We ran r2SCAN+rVV10 on La6IrBr10 (P-1) and found that its average La Bader charge is 1.68 e, its average Ir Bader charge is -2.71 e and its average Br Bader charge is -0.74 e.